| Formula | Symmetry | Case | Method | Remark | Electronic density of states near the Fermi level (within about 0.4 eV) [states/eV per atom] |
|---|---|---|---|---|---|
| rhombohedral Hf₂Ta₂WC₅ | R3̄m, #166 | neutral C monovacancy (V_C) (next to 3 Ta and 3 W), 40-atom cell | DFT (PBEsol) | - | 0.279 |
| monoclinic Ti₄Co₂AgIn₄ | P2/m, #10 | +2.4% biaxial strain in the (001) plane | v2-sregTM | doubtful: the average over energy may be far from the value at the Fermi level itself, and can even change the other way | 0.705 |